r2SCAN gives Ca2O7Te2 in Cm, #8 a unit cell volume (Z = 2) of 318.8 Å³.
MACE-MPA-0+D3(BJ) (machine-learned potential) predicts that Br2I4Li2Te in C2, #5 has a unit cell volume (Z = 2) of 586.5 Å³ and a volume per atom of 32.58 Å³.